Q: What does hybrid DFT (HSE06) give for WPt₅ [P6̄2m, no. 189]?
A: The single-crystal elastic constant C33 is 484.5 GPa, the single-crystal elastic constant C44 is 23.95 GPa, the Poisson's ratio (Voigt–Reuss–Hill average) is 0.410, the polycrystalline P-wave velocity is 4.233 km/s, the transverse elastic wave velocity in the polycrystal is 1.655 km/s and the Θ_D (elastic) is 226.0 K.